compound  symmetry  case  method  remark  ZPL position for electron capture by a center of charge 0 [eV]  relaxation energy for electron capture in charge state 0 [eV]  mean phonon energy Eph for capture of an electron by the 0 charge state [meV]  lower bound to the Huang-Rhys S factor for electron capture at a centre in charge state 0  classical ΔEb for nonradiative electron capture at charge 0 [eV]  emission maximum assuming radiative electron capture by a center of charge 0 [eV]
pyrite-type MgSe2  Pa-3  F on Se's site  r2SCAN with HSE06 band edges  further charges may be stable  1.69  0.42  27  15.6  0.95  1.26